Computed values

We ran r2SCAN+D3(BJ) on monoclinic Sr$_{2}$Ca$_{2}$I$_{3}$Br$_{5}$ in Cm and found that its unit cell volume is 926.3 Å³ and its number of atoms in the cell is 24.